LaPdGa₆ (P4/mmm) was studied in r2SCAN, where its Cv(50 K) equals 74.4 J/(mol K), its Cv(100 K) equals 143.2 J/(mol K), its Cv(200 K) equals 181.6 J/(mol K), its Cv(298 K) equals 191.2 J/(mol K), its Cv(600 K) equals 197.6 J/(mol K) and its Cv(1000 K) equals 198.4 J/(mol K). KLi₄Pd₃F₁₂ (Im-3) was studied in r2SCAN, where its Cv(50 K) equals 66 J/(mol K), its Cv(100 K) equals 192 J/(mol K), its Cv(200 K) equals 356 J/(mol K), its Cv(298 K) equals 422 J/(mol K), its Cv(600 K) equals 478 J/(mol K) and its Cv(1000 K) equals 490 J/(mol K). Within r2SCAN+U, In₂VO₅ (Pna2₁) is found to have a Cv(50 K) of 22.4 J/(mol K), a Cv(100 K) of 62.4 J/(mol K), a Cv(200 K) of 123.2 J/(mol K), a Cv(298 K) of 155.2 J/(mol K), a Cv(600 K) of 185.6 J/(mol K) and a Cv(1000 K) of 194.4 J/(mol K). CsAuS3 (C2/c) was studied in r2SCAN+rVV10, where its Cv(50 K) equals 56.5 J/(mol K), its Cv(100 K) equals 81.5 J/(mol K), its Cv(200 K) equals 105.5 J/(mol K), its Cv(298 K) equals 114.5 J/(mol K), its Cv(600 K) equals 122.0 J/(mol K) and its Cv(1000 K) equals 123.5 J/(mol K). Within r2SCAN+rVV10, Pt(NO₃)₂ (P2₁/c) is found to have a Cv(50 K) of 28.8 J/(mol K), a Cv(100 K) of 63.0 J/(mol K), a Cv(200 K) of 106.2 J/(mol K), a Cv(298 K) of 134.1 J/(mol K), a Cv(600 K) of 183.6 J/(mol K) and a Cv(1000 K) of 206.1 J/(mol K). Within r2SCAN+rVV10, CuScTe₂ (R3m) is found to have a Cv(50 K) of 40.0 J/(mol K), a Cv(100 K) of 72.8 J/(mol K), a Cv(200 K) of 91.6 J/(mol K), a Cv(298 K) of 96.0 J/(mol K), a Cv(600 K) of 98.8 J/(mol K) and a Cv(1000 K) of 99.6 J/(mol K). Within r2SCAN, SmVO₄ (I4₁/amd) is found to have a Cv(50 K) of 18.6 J/(mol K), a Cv(100 K) of 51.6 J/(mol K), a Cv(200 K) of 91.2 J/(mol K), a Cv(298 K) of 111.6 J/(mol K), a Cv(600 K) of 136.2 J/(mol K) and a Cv(1000 K) of 144.0 J/(mol K). Within r2SCAN+rVV10, TaOI₂ (C2/m) is found to have a Cv(50 K) of 35.6 J/(mol K), a Cv(100 K) of 64.4 J/(mol K), a Cv(200 K) of 84.0 J/(mol K), a Cv(298 K) of 90.8 J/(mol K), a Cv(600 K) of 96.8 J/(mol K) and a Cv(1000 K) of 98.8 J/(mol K).